DFT results

| crystal | symmetry | method | unit cell volume [Å³] | number of formula units Z |
|---|---|---|---|---|
| Ba2CaS2Se2Sr | P2/m | PBEsol | 236.7 | 1 |